Computed values

trigonal Ga3InB2N6 in #156 by rev-vdW-DF2 → unit cell volume (12 atoms) 133.8 Å³
MoPtAgAl in F-43m by LAK → conventional cell volume (16 atoms) 264.5 Å³
monoclinic MgZn5O6 in #8 by rigid-ion Morse (force field) → unit cell volume 280.8 Å³, number of atoms in the cell 24
monoclinic FeCo2Te4 in #12 by r2SCAN+rVV10 (remark: doubtful) → unit cell volume 284.6 Å³, number of atoms in the cell 14